LDA gives Ta [Fm-3m] a cell volume of 70.87 Å³ and a number of atoms in the cell of 4.
RPBE predicts that the Ca-Mg compound CaMg₂ [P6₃/mmc, #194] has a unit cell volume (12 atoms) of 353.0 Å³.
PBEsol predicts that Zn₂SiO₄-II has a volume of the unit cell of 318.4 Å³, a number of atoms in the cell of 28 and a volume per atom of 11.37 Å³.
r2SCAN gives CaZrSi2O7 [C2] a cell volume (Z = 2) of 273.2 Å³.
LDA predicts that the Mg-Pd-Al compound MgPd₂Al [Fm3̄m, #225] has a cell volume V (Z = 4) of 228.6 Å³ and a volume per atom of 14.29 Å³.
PBEsol predicts that rock-salt SnS [Fm-3m] has a volume of the conventional unit cell of 189.1 Å³ and a number of formula units Z of 4.
r2SCAN gives the lutetium magnesium chromium oxide LuMgCrO₄ [Imma, #74] a unit cell volume of 332.4 Å³, a number of formula units Z of 4 and a volume per atom of 11.87 Å³.
PBEsol gives the hafnium indium gallium carbide Hf₄InGaC₂ [P6̄m2, #187] a conventional cell volume of 132.5 Å³, a number of formula units Z of 1 and a volume per atom of 16.56 Å³.